HSE06 predicts that monoclinic Re4Si7 (space group Cm, No. 8) has a calculated smallest valence-to-conduction band separation at the same k-point of 0.61 eV. As measured, ReSi1.75 (alloy, triclinic, P1) has a smallest direct gap of 0.36 eV (298 K, optical measurements). r2SCAN predicts that orthorhombic Ca2AgGa3 (space group Fmmm, No. 69) has an optical absorption per unit volume of a small spherical particle in water between 400 and 700 nm of 25 μm²/μm³ and an optical absorption per unit volume of a small spherical particle in water between 700 and 1350 nm of 4.9 μm²/μm³. r2SCAN gives double perovskite Ba2ZnMoO6 a conduction-band effective mass of 1.60 m₀. r2SCAN gives hexagonal SiO2 (silica) (space group P6322, No. 182) a principal EFG component Vzz at the Si site of -0.072 ×10²¹ V/m² and a silicon electric field gradient (EFG) asymmetry parameter of 0.00. r²SCAN+rVV10 predicts that CaO(100) [Fm-3m]/LaOF(100) [P4/nmm] has a work of separation W_sep of 0.789 J/m², a minimum interfacial distance of 2.28 Å and an interface dipole of 0.0635 eV. HSE06 gives cotunnite-type stannous chloride a high-frequency dielectric constant ε∞ of 4.55, a refraction index of 2.13, a birefringence Δn of 0.192, a sub-gap reflectivity R of 0.131 and an electronic contribution to the polarizability of 10.2 Å³ per formula unit. r2SCAN predicts that the (101) α-Sr2VO4 surface (outermost layer half a plane of O, subsurface Sr) has an outward displacement of the outermost O atoms relative to the slab centre of -0.01 Å. r2SCAN gives Ti3AuC (space group P21/m) an interband ε2 averaged over 800–2500 nm of 35.